First-principles data

IrMgPr2O6 in P2_1/c was studied in DFT-r2SCAN, where its MFA critical temperature neglecting the 4f magnetic moments equals 24 K, its Curie–Weiss temperature excluding 4f moments equals 24 K, its spin-wave bandwidth equals 25 meV, its spin-wave exchange stiffness D equals 16 meV Å² and its A_ex equals 0.05 pJ/m.

Within DFT-r2SCAN, HoCoSn in Pnma is found to have a MFA critical temperature neglecting the 4f magnetic moments of 388 K.